[r²SCAN] Nb2VRu (space group P4/mmm): energy above hull = 27 meV/atom, cohesive energy = 6.21 eV/atom, states at Fermi level = 0.55 per eV per atom, unenhanced Sommerfeld coefficient = 5.16 mJ/(mol K²), density = 8.98 g/cm³
[r²SCAN] V15Cr (space group Cmmm): energy above hull = 5 meV/atom, cohesive energy = 4.59 eV/atom, states at Fermi level = 1.47 per eV per atom, unenhanced Sommerfeld coefficient = 55.5 mJ/(mol K²), density = 6.40 g/cm³
[r²SCAN] SrAu4In (space group F-43m): energy above hull = 91 meV/atom, cohesive energy = 3.43 eV/atom, states at Fermi level = 0.56 per eV per atom, unenhanced Sommerfeld coefficient = 7.92 mJ/(mol K²), density = 12.85 g/cm³, formation energy with spin-orbit coupling = -0.449 eV/atom
[r²SCAN] Ca4AuInN2 (space group Amm2): energy above hull = 30 meV/atom, cohesive energy = 3.82 eV/atom, states at Fermi level = 0.22 per eV per atom, unenhanced Sommerfeld coefficient = 4.16 mJ/(mol K²), density = 4.95 g/cm³, formation energy with spin-orbit coupling = -0.852 eV/atom
[r2SCAN+U+rVV10] BaAgCuBr5 (space group C2/c): energy above hull = 60 meV/atom, states at Fermi level = 0.36 per eV per atom, unenhanced Sommerfeld coefficient = 6.72 mJ/(mol K²), density = 4.92 g/cm³
[r²SCAN] BaMn2Al9 (space group P6/mmm): energy above hull = 38 meV/atom, cohesive energy = 3.62 eV/atom, states at Fermi level = 0.26 per eV per atom, unenhanced Sommerfeld coefficient = 7.3 mJ/(mol K²), density = 3.61 g/cm³
[r²SCAN] TaFeB3 (space group Cmcm): energy above hull = 37 meV/atom, cohesive energy = 6.77 eV/atom, states at Fermi level = 0.29 per eV per atom, unenhanced Sommerfeld coefficient = 3.40 mJ/(mol K²), density = 10.22 g/cm³, formation energy with spin-orbit coupling = -0.523 eV/atom
[r²SCAN] La3Zn2Si2 (space group Immm): energy above hull = 0.0 meV/atom, cohesive energy = 4.10 eV/atom, states at Fermi level = 0.41 per eV per atom, unenhanced Sommerfeld coefficient = 6.72 mJ/(mol K²), density = 5.73 g/cm³
[r²SCAN] Ti2VRh (space group P4/mmm): energy above hull = 6 meV/atom, cohesive energy = 5.37 eV/atom, states at Fermi level = 0.78 per eV per atom, unenhanced Sommerfeld coefficient = 7.40 mJ/(mol K²), density = 6.91 g/cm³
[r²SCAN] HgTl (space group Pm-3m): energy above hull = 8 meV/atom, cohesive energy = 1.29 eV/atom, states at Fermi level = 0.53 per eV per atom, unenhanced Sommerfeld coefficient = 2.50 mJ/(mol K²), density = 11.94 g/cm³, formation energy with spin-orbit coupling = 0.014 eV/atom
[r²SCAN] Mn14FeGa (space group Cmmm): energy above hull = 31 meV/atom, cohesive energy = 3.31 eV/atom, states at Fermi level = 0.65 per eV per atom, unenhanced Sommerfeld coefficient = 24.5 mJ/(mol K²), density = 6.51 g/cm³
[r²SCAN] Sc2CoZn16 (space group R3m): energy above hull = 26 meV/atom, cohesive energy = 2.09 eV/atom, states at Fermi level = 0.33 per eV per atom, unenhanced Sommerfeld coefficient = 15.0 mJ/(mol K²), density = 7.08 g/cm³
[r2SCAN+rVV10] Na3PaU2Te6 (space group C2/m): energy above hull = 8 meV/atom, cohesive energy = 4.23 eV/atom, states at Fermi level = 0.27 per eV per atom, unenhanced Sommerfeld coefficient = 7.6 mJ/(mol K²), density = 6.69 g/cm³, formation energy with spin-orbit coupling = -1.103 eV/atom
[r2SCAN+rVV10] La4NiBi2 (space group I4/mmm): energy above hull = 68 meV/atom, cohesive energy = 4.64 eV/atom, states at Fermi level = 0.84 per eV per atom, unenhanced Sommerfeld coefficient = 13.79 mJ/(mol K²), density = 7.52 g/cm³, formation energy with spin-orbit coupling = -0.774 eV/atom
[r²SCAN] MgAg2In2 (space group P-3m1): energy above hull = 1 meV/atom, cohesive energy = 2.58 eV/atom, states at Fermi level = 0.20 per eV per atom, unenhanced Sommerfeld coefficient = 2.30 mJ/(mol K²), density = 7.33 g/cm³
[r²SCAN] ScHfCoRu (space group P4mm): energy above hull = 14 meV/atom, cohesive energy = 5.93 eV/atom, states at Fermi level = 0.29 per eV per atom, unenhanced Sommerfeld coefficient = 2.76 mJ/(mol K²), density = 9.83 g/cm³, formation energy with spin-orbit coupling = -0.581 eV/atom
[r²SCAN] V4GeC2 (space group R-3m): energy above hull = 96 meV/atom, cohesive energy = 5.89 eV/atom, states at Fermi level = 0.63 per eV per atom, unenhanced Sommerfeld coefficient = 10.36 mJ/(mol K²), density = 6.22 g/cm³
[r²SCAN] CaNiCuGa (space group R3m): energy above hull = 48 meV/atom, cohesive energy = 3.70 eV/atom, states at Fermi level = 0.47 per eV per atom, unenhanced Sommerfeld coefficient = 4.40 mJ/(mol K²), density = 5.25 g/cm³
[r²SCAN] SrCu4Ga4 (space group I4/m): energy above hull = 99 meV/atom, cohesive energy = 3.39 eV/atom, states at Fermi level = 0.17 per eV per atom, unenhanced Sommerfeld coefficient = 3.51 mJ/(mol K²), density = 6.51 g/cm³
[r²SCAN] BaMgAu5Si2 (space group P4/mmm): energy above hull = 76 meV/atom, cohesive energy = 3.78 eV/atom, states at Fermi level = 0.32 per eV per atom, unenhanced Sommerfeld coefficient = 6.84 mJ/(mol K²), density = 9.86 g/cm³, formation energy with spin-orbit coupling = -0.434 eV/atom
[r²SCAN] ScPt2Zn (space group P4/mmm): energy above hull = 14 meV/atom, cohesive energy = 5.25 eV/atom, states at Fermi level = 0.25 per eV per atom, unenhanced Sommerfeld coefficient = 2.40 mJ/(mol K²), density = 13.08 g/cm³, formation energy with spin-orbit coupling = -1.003 eV/atom
[r²SCAN] Ca2Au3ZnSi4 (space group P-4m2): energy above hull = 36 meV/atom, cohesive energy = 3.92 eV/atom, states at Fermi level = 0.26 per eV per atom, unenhanced Sommerfeld coefficient = 6.0 mJ/(mol K²), density = 7.60 g/cm³, formation energy with spin-orbit coupling = -0.487 eV/atom
[r²SCAN] Y2Sc4Al3N3 (space group C2/c): energy above hull = 68 meV/atom, cohesive energy = 5.41 eV/atom, states at Fermi level = 0.21 per eV per atom, unenhanced Sommerfeld coefficient = 5.8 mJ/(mol K²), density = 3.96 g/cm³
[r²SCAN] Ti2VGa (space group P4_2/mmc): energy above hull = 35 meV/atom, cohesive energy = 4.53 eV/atom, states at Fermi level = 1.04 per eV per atom, unenhanced Sommerfeld coefficient = 9.80 mJ/(mol K²), density = 5.78 g/cm³
[r²SCAN] TiCoNiSi (space group F-43m): energy above hull = 116 meV/atom, cohesive energy = 5.28 eV/atom, states at Fermi level = 0.40 per eV per atom, unenhanced Sommerfeld coefficient = 3.76 mJ/(mol K²), density = 6.80 g/cm³
[r²SCAN] Pd5PtGa2 (space group Pbam): energy above hull = 55 meV/atom, cohesive energy = 4.43 eV/atom, states at Fermi level = 0.85 per eV per atom, unenhanced Sommerfeld coefficient = 16.00 mJ/(mol K²), density = 12.24 g/cm³, formation energy with spin-orbit coupling = -0.443 eV/atom
[r2SCAN+U] UPu2F8 (space group C2/m): energy above hull = 141 meV/atom, states at Fermi level = 0.88 per eV per atom, unenhanced Sommerfeld coefficient = 22.8 mJ/(mol K²), density = 7.25 g/cm³, states at Fermi level with spin-orbit coupling = 0.88 per eV per atom
[r²SCAN] NiZnSi (space group P4/nmm): energy above hull = 114 meV/atom, cohesive energy = 3.83 eV/atom, states at Fermi level = 0.47 per eV per atom, unenhanced Sommerfeld coefficient = 3.30 mJ/(mol K²), density = 6.39 g/cm³
[r²SCAN] Sr2AgAu3 (space group Cm): energy above hull = 0.0 meV/atom, cohesive energy = 3.47 eV/atom, states at Fermi level = 0.28 per eV per atom, unenhanced Sommerfeld coefficient = 4.02 mJ/(mol K²), density = 9.75 g/cm³, formation energy with spin-orbit coupling = -0.678 eV/atom
[r²SCAN] Pd2ZnIn2 (space group P-3m1): energy above hull = 15 meV/atom, cohesive energy = 3.42 eV/atom, states at Fermi level = 0.29 per eV per atom, unenhanced Sommerfeld coefficient = 3.40 mJ/(mol K²), density = 9.16 g/cm³
[r²SCAN] YbZr2Ru3 (space group P4/mmm): energy above hull = 3 meV/atom, cohesive energy = 5.93 eV/atom, states at Fermi level = 0.82 per eV per atom, unenhanced Sommerfeld coefficient = 11.64 mJ/(mol K²), density = 10.27 g/cm³, formation energy with spin-orbit coupling = -0.570 eV/atom
[r²SCAN] Sr5Au2Sn (space group I4/mcm): energy above hull = 21 meV/atom, cohesive energy = 3.08 eV/atom, states at Fermi level = 0.62 per eV per atom, unenhanced Sommerfeld coefficient = 11.68 mJ/(mol K²), density = 5.68 g/cm³, formation energy with spin-orbit coupling = -0.701 eV/atom